Calculated properties

When tetragonal Sr2CrF6 (P42/mnm, tetragonal) is calculated with r²SCAN+U, the magnetic moment is 0.44 μB/atom.

When hexagonal Ba3MgRh2O9 (P63/mmc, hexagonal) is calculated with r2SCAN, the magnetic moment is 0.00 μB/atom.

When monoclinic ordered Ba0.75Sr0.25 (P2/m, monoclinic) is calculated with r2SCAN, the magnetic moment is 0.00 μB/atom.

When Rb2NpI4Cl2 (C2/m) is calculated with r²SCAN+U, the magnetic moment is 0.00 μB/atom.

We ran HSE06 on rhombohedral TmCuO2 (R-3m, rhombohedral) (remark: 4f moments left out) and found that its magnetic moment is 0.00 μB/atom.

We ran r²SCAN+rVV10 on triclinic C10H12F6FeN4O6S2 (P-1, triclinic) and found that its magnetic moment is 0.10 μB/atom.

We ran PBEsol on tetragonal Zn3FeS4 (I-42m, tetragonal) and found that its magnetic moment is 0.50 μB/atom.

We ran r²SCAN+U+rVV10 on monoclinic KMnInI4 (P21/m, monoclinic) and found that its magnetic moment is 0.00 μB/atom.

When hexagonal Li6MnSe4 (P63mc, hexagonal) is calculated with r2SCAN, the magnetic moment is 0.00 μB/atom.

When monoclinic Sr3Ru8O18 (C2/m, monoclinic) is calculated with r2SCAN, the magnetic moment is 0.28 μB/atom.

When spinel LiV2O4 is calculated with PBEsol, the magnetic moment is 0.00 μB/atom.

We ran r2SCAN on tetragonal Nb2Co2In (P4/mbm, tetragonal) and found that its magnetic moment is 0.00 μB/atom.

We ran r2SCAN on breathing pyrochlore CuInCr4S8 and found that its magnetic moment is 0.00 μB/atom.

When Sr2Pd2In (Immm) is calculated with r2SCAN, the magnetic moment is 0.07 μB/atom.

We ran HSE06 on hexagonal LiGeBO3 (P63, hexagonal) and found that its magnetic moment is 0.00 μB/atom.

When LiMgZnCoMn2O8 (Pmn21) is calculated with r²SCAN+U, the magnetic moment is 0.00 μB/atom.

When orthorhombic Ba8MgIn2 (Immm, orthorhombic) is calculated with r2SCAN, the magnetic moment is 0.19 μB/atom.

When rhombohedral Cu2Cr3NbS8 (R-3m, rhombohedral) is calculated with r²SCAN+rVV10, the magnetic moment is 0.64 μB/atom.

When tetragonal VPt6In (P4/mmm, tetragonal) is calculated with r2SCAN, the magnetic moment is 0.00 μB/atom.

We ran SOGGA on orthorhombic CrSiO3 (Pmma, orthorhombic) (remark: not the ground state) and found that its magnetic moment is 0.80 μB/atom.

When orthorhombic CuS (Cmcm, orthorhombic) is calculated with rev-vdW-DF2, the magnetic moment is 0.00 μB/atom.

We ran r2SCAN on orthorhombic Ca2In2O5 (Pnma, orthorhombic) and found that its magnetic moment is 0.00 μB/atom.

When Sc12TiAl3 (P4/mmm) is calculated with r2SCAN, the magnetic moment is 0.19 μB/atom.

We ran r2SCAN on GaAlO3 (R-3) and found that its magnetic moment is 0.00 μB/atom.

We ran r2SCAN on tetragonal Pr4SbTe3 (I4/mmm, tetragonal) (remark: 4f moments left out) and found that its magnetic moment is 0.00 μB/atom.

We ran r²SCAN+U on LaCrSbO6 (Cc) and found that its magnetic moment is 0.00 μB/atom.

We ran r2SCAN on orthorhombic Sc6InAl5 (Immm, orthorhombic) and found that its magnetic moment is 0.00 μB/atom.

We ran r2SCAN on Ba2MgIn (Imm2) and found that its magnetic moment is 0.03 μB/atom.

We ran r²SCAN+U on orthorhombic Cs2Co2Mo3O12 (P212121, orthorhombic) and found that its magnetic moment is 0.00 μB/atom.

We ran BEEF-vdW on Fe2PdPt (I-4m2) and found that its magnetic moment is 1.68 μB/atom.

When orthorhombic CuAsO3 (Pnna, orthorhombic) is calculated with r2SCAN, the magnetic moment is 0.00 μB/atom.

We ran TM on orthorhombic SrCu3O4 (Cmmm, orthorhombic) (-0.5% [010] uniaxial strain) and found that its magnetic moment is 0.00 μB/atom.